First-principles data

We ran DFT (LDA) on Cd₄FeOSe₄ (I-4) and found that its net moment is 0.40 μB/atom.

When Li2MnSiS4 (I-4) is calculated with DFT (r2SCAN), the net moment is 0.00 μB/atom.

We ran r2SCAN+D3(BJ) on HfPtVS6 (P312) and found that its net moment is 0.11 μB/atom.

We ran hybrid DFT (HSE06) on HfIrBeGa (F-43m) and found that its net moment is 0.00 μB/atom.

We ran r2SCAN+U+rVV10 on BiCoMn₂O₆ (P4₂/n) (remark: the magnetic order is undecided) and found that its net moment is 0.40 μB/atom.

We ran DFT (r2SCAN) on MnPd₅S (P4/mmm) and found that its net moment is 0.00 μB/atom.

When Cs₃PaSe₃ (C2/m) is calculated with r2SCAN+rVV10, the net moment is 0.14 μB/atom.

We ran HSE12 on Cs₃RbIr₂Cl₂Br₁₀ (Pmm2) and found that its net moment is 0.11 μB/atom.

We ran r2SCANh on NaCu₂₃Ta₈Se₃₂ (P-42m) and found that its net moment is 0.00 μB/atom.

When Cr₄ZrSe₈ (P-3m1) ((0001)-plane biaxial strain: +0.75%) is calculated with hybrid DFT (HSE06), the net moment is 0.91 μB/atom.

When CaCdSnP₂ (R-3m) is calculated with DFT (r2SCAN), the net moment is 0.00 μB/atom.

When Sc₄HfGa₅ (P4/mmm) is calculated with DFT (r2SCAN), the net moment is 0.00 μB/atom.

We ran DFT (r2SCAN) on LiMgCo3Sn3 (P-3m1) and found that its net moment is 0.00 μB/atom.

When TiFe₂Al₅(100) (I4/mmm) (t_film = 7.8 Å) is calculated with DFT (r2SCAN), the net moment is 0.67 μB/atom.

We ran DFT (r2SCAN) on Ti3CuGa3 (C2/m) and found that its net moment is 0.00 μB/atom.

When HgSb₂O₆ (P-31m) is calculated with DFT (r2SCAN), the net moment is 0.00 μB/atom.

When Cu₂MoO₄ (I-4) is calculated with r2SCAN+U, the net moment is 0.00 μB/atom.

When MgVO₂ (Fd-3m) is calculated with DFT (r2SCAN), the net moment is 0.00 μB/atom.

When Ce₂UP₃ (P-3m1) is calculated with r2SCAN+rVV10, the net moment is 0.12 μB/atom.

We ran DFT (r2SCAN) on Ti3Nb2In (P4/mmm) and found that its net moment is 0.00 μB/atom.

When V₄Co₂Ir₃ (C2/m) is calculated with DFT (r2SCAN), the net moment is 0.00 μB/atom.

We ran r2SCAN+U on K₂SrUCl₈ (P2/m) and found that its net moment is 0.17 μB/atom.

When HfIrPtNi (Pmmm) (at the lattice parameters of TiIrPtNi) is calculated with DFT (LDA), the net moment is 0.00 μB/atom.

When CaNi₄O₈ (R-3m) (uniaxial strain ∥ [0001]: -1.5%, transverse dimensions constant) is calculated with hybrid DFT (HSE06), the net moment is 0.15 μB/atom.